Compound  Space group  Method  Result
wurtzite aluminum phosphide  P6$_3$mc, #186  LDA  unit cell volume (Z = 2) 80.99 Å³
orthorhombic In3 Nb2 Ti3  Immm, #71  r2SCAN  unit cell volume (Z = 2) 303.7 Å³
cubic Ag1 In1 La1 Sr1  F$\bar{4}$3m, #216  LDA  unit cell volume 446.4 Å³; number of formula units Z 4
TaNbV2O10  P4  PBE  unit cell volume 191.0 Å³; number of formula units Z 1; volume per atom 13.64 Å³
tetragonal Co1 F1 I4 Sc1  P$\bar{4}$2c, #112  r²SCAN+U  unit cell volume (14 atoms) 514.2 Å³; volume per atom 36.73 Å³
monoclinic H2 S3 Se1 V2  Pm, #6  optB88-vdW  unit cell volume (Z = 1) 112.2 Å³
monoclinic Al2 As5 Cu1 Si1 Sn1  Cm, #8  r2SCAN  unit cell volume 458.2 Å³; number of atoms in the cell 20
trigonal mercury telluride (HgTe)  P3$_2$21, #154  PET-OMat-S+D3(BJ) (machine-learned potential)  unit cell volume 182.7 Å³; number of formula units Z 3; volume per atom 30.44 Å³